DFT results

Within DFT-r2SCAN, CaPdScO₄ (C2/c) is found to have a V/N of 12.6 Å³ per atom.

Within DFT-r2SCAN, SrAg2Au (Cmcm) is found to have a position of the reflectivity dip of 530 nm and a reflectivity at the dip of 60 %.

Within DFT-r2SCAN, Nb₃Ni₂Pt₃ (Immm) is found to have a CIELAB lightness of 83, a CIELAB a* of -1, a CIELAB yellow-blue coordinate b* of 5 and a colour coordinate C* (CIELAB) of 5.

NiPdAgIn (F-43m) was studied in DFT-r2SCAN, where its reflectance at 450 nm equals 54 %, its reflectance at 550 nm equals 61 %, its reflectance at 633 nm equals 63 % and its reflectance at 650 nm equals 63 %.